Simulation summary

r²SCAN run on Ta3MoWC5 in No. 44 finished: volume of the conventional unit cell = 216.3 Å³, number of formula units Z = 2
r²SCAN run on CaMnSi in No. 129 finished: cell volume V = 124.4 Å³, number of formula units Z = 2
PET-OMat-S (machine-learned potential) run on MgCdSe2 in C2/m finished: cell volume = 358.0 Å³, number of formula units Z = 4
HISS run on ordered SnTe0.75Se0.25 in No. 221 finished: unit cell volume (8 atoms) = 246.0 Å³
MACE-MPA-0 (machine-learned potential) run on Ag7In6 in No. 166 finished: unit cell volume (hexagonal axes) = 840.2 Å³, number of formula units Z = 3, volume per atom = 21.54 Å³
r²SCAN run on ScInS3 in No. 12 finished: unit cell volume = 442.8 Å³, number of formula units Z = 4
PBEsol run on In2GeSTe2 in No. 156 finished: unit cell volume = 153.6 Å³, number of formula units Z = 1
PET-MAD-S 1.6 (machine-learned potential) run on ordered CdS0.5Se0.5 in No. 156 finished: unit cell volume (4 atoms) = 108.1 Å³
PBE run on TaW3Si8 in No. 139 finished: volume of the unit cell = 334.1 Å³, number of formula units Z = 2
PET-MAD-S 1.6 (machine-learned potential) run on In3AlGa2As3Sb3 in No. 157 finished: conventional cell volume = 345.1 Å³, number of atoms in the cell = 12
PBEsol run on Rb2TiBr4I2 in No. 12 finished: cell volume V (18 atoms) = 616.9 Å³
r²SCAN run on Sr3Nb2O7 in No. 139 finished: conventional cell volume = 335.8 Å³, number of atoms in the cell = 24, volume per atom = 13.99 Å³
r²SCAN+rVV10 run on Ca2P in No. 166 finished: volume of the unit cell (hexagonal axes, Z = 3) = 311.6 Å³, volume per atom = 34.63 Å³
HISS run on BaSiF6 in No. 166 finished: volume of the unit cell (hexagonal axes, Z = 3) = 315.3 Å³
r²SCAN+rVV10 run on LiMn2Br6 in No. 1 finished: conventional cell volume = 229.1 Å³, number of formula units Z = 1, volume per atom = 25.46 Å³
r²SCAN run on MnInAl2 in No. 129 finished: unit-cell volume = 1394 Å³, number of formula units Z = 20, volume per atom = 17.43 Å³
r²SCAN run on La2Tm6CP6 in No. 225 finished: volume of the unit cell = 1454 Å³, number of formula units Z = 4
LDA run on schiavinatoite (BNbO4) finished: unit cell volume (24 atoms) = 208.2 Å³
r²SCAN run on Sc4In2AlN7 in No. 107 finished: cell volume V = 320.9 Å³, number of atoms in the cell = 28
r²SCAN run on Li2Cu3Be in No. 166 finished: unit cell volume (hexagonal axes) = 223.2 Å³, number of formula units Z = 3, volume per atom = 12.40 Å³
PBE+U run on TlCoTiO4 in No. 62 finished: unit cell volume (Z = 4) = 380.5 Å³
r²SCAN run on BaMn2P2 in No. 139 finished: unit cell volume = 213.0 Å³, number of atoms in the cell = 10
MACE-MPA-0 (machine-learned potential) run on HfPd in No. 11 finished: unit cell volume = 74.64 Å³, number of formula units Z = 2
HSE06 run on Nb3Cu in No. 129 finished: unit-cell volume = 132.2 Å³, number of atoms in the cell = 8, volume per atom = 16.52 Å³